Computed values

r²SCAN predicts that Sr3Pd6As4P2 (space group Immm) has a colour CIELAB (L*) of 73, a colour CIELAB (a*) of 6, a colour CIELAB (b*) of 4 and a colour CIELAB (C*) of 8.